Simulation summary

| Compound | Space group | Theory | Formation energy [eV/atom] |
|---|---|---|---|
| LiBa₂GeH | P2₁/m, monoclinic | r²SCAN+rVV10 | -0.56 |